Task: estimate the r²SCAN result for orthorhombic Sr₃Ni₄Si₄ [Immm].
Answer: real part ε_1 of the complex permittivity for 633 nm light -3.7 and imaginary part of the dielectric function at 633 nm 11

Q: What does r²SCAN give for hexagonal Y₃Zr₃IrTe₂ [P-62m]?
A: The elastic shear modulus is 47.6 GPa, the tensile modulus is 120 GPa, the Poisson's ratio (μ) is 0.26, the volumetric mass density is 7.45 g/cm³, the bulk modulus B is 83.1 GPa and the universal elastic anisotropy index is 0.46.

Q: What does GGA-PBEsol give for MgCdSSe [P3m1] (at 6 GPa)?
A: The lowest optical phonon frequency at Γ (imaginary shown as negative) is 30.90 cm-1, the orientation-averaged phonon thermal conductivity at 300 K is 2.660 W m⁻¹ K⁻¹, the basal-plane (⊥ c) lattice thermal conductivity at T = 300 K is 2.789 W m⁻¹ K⁻¹, the κ_ph ∥ c at 300 K is 2.401 W m⁻¹ K⁻¹ and the mean phonon thermal conductivity κ_ph at 300 K, excluding phonon-isotope scattering is 2.684 W m⁻¹ K⁻¹.

Q: What does r²SCAN give for the (011) surface of monoclinic Ba₂Cd(HPO₄)₂(H₂PO₄)₂ [P2₁/c] (outermost layer BaHO₂, subsurface HO, from the bulk band edges)?
A: The E_vac − E_CBM is 1.50 eV.

Task: estimate the r²SCAN result for orthorhombic La₂CuAlSe₅ [Cmc2₁].
Answer: energy above the ground-state hull 29 meV/atom, atomization energy per atom 4.72 eV per atom and volumetric mass density 5.80 g/cm³

Task: estimate the LDA result for tetragonal LiCdPS₄ [I-4].
Answer: calculated smallest direct gap 3.114 eV

Task: estimate the r²SCAN result for monoclinic Sr₄Ni₃PdIn₄ [Pm] ((010) in-plane biaxial strain of +1%).
Answer: V/N 23.9 Å³ per atom

Q: What does r2SCAN+rVV10 with HSE06 band edges give for interstitial sulfur (Sᵢ) in stibnite antimony trisulfide [Pnma] (remark: further charges may be stable)?
A: The E(4+/2+) - E_VBM is 0.52 eV, the E_CBM - E(4+/2+) is 1.31 eV, the E(2+/0) - E_VBM is 0.57 eV, the E_CBM - E(2+/0) is 1.26 eV, the E(0/2-) - E_VBM is 1.19 eV and the E_CBM - E(0/2-) is 0.63 eV.

Q: What does mBJ give for Ca2GeO4 [Pbam] (on the lattice of Ca2SnO4)?
A: The calculated smallest direct gap is 4.449 eV.

Task: estimate the r²SCAN result for monoclinic BiCuGe₂O₆ [C2/c].
Answer: average Bader volume of Bi 18.3 Å³, average Bader volume of Cu 15.1 Å³, average Bader volume of Ge 8.0 Å³ and average Bader volume of O 14.8 Å³

Q: What does r²SCAN give for hexagonal Nb₂V₃Ir [P6₃/mmc]?
A: The elastic shear modulus is 92.0 GPa, the tensile modulus is 243 GPa, the Poisson's ratio (μ) is 0.32, the volumetric mass density is 9.67 g/cm³, the bulk modulus B is 228 GPa and the universal elastic anisotropy index is 0.04.

Q: What does r2SCAN + spin-orbit coupling give for negative charge carriers (e⁻) in leiteite (zinc metaarsenite)?
A: The Seebeck coefficient (1e+18 cm⁻³ doping, 900 K) is -736 uV/K, the Seebeck coefficient (1e+19 cm⁻³ doping, 900 K) is -538 uV/K, the Seebeck coefficient (1e+20 cm⁻³ doping, 900 K) is -341 uV/K and the Seebeck coefficient (1e+21 cm⁻³ doping, 900 K) is -158 uV/K.

Q: What does r²SCAN give for tetragonal CaY₈ [I4/mmm]?
A: The principal EFG component V_zz at the Ca site is 0.80 ×10²¹ V/m², the calcium electric field gradient (EFG) asymmetry parameter is 0.38, the magnitude of C_Q(Ca) is 0.790 MHz and the highest zero-field quadrupole resonance frequency of the Ca nuclei is 0.167 MHz.

Task: estimate the r2SCAN+U result for orthorhombic BiMn₂PtO₈ [Cmmm].
Answer: logarithmic volume derivative of the magnetic moment 0.55 and bulk modulus B 206 GPa

Task: estimate the DD-r2SCANH with spin-orbit coupling result for CdZn3O4 [Cm].
Answer: DD-r2SCANH minimum direct gap minus fundamental gap 0.00 eV

Q: What does r²SCAN give for orthorhombic Am₂(CO₃)₂(C₂O₄)·2H₂O [Amm2]?
A: The J_s is 0.46 T.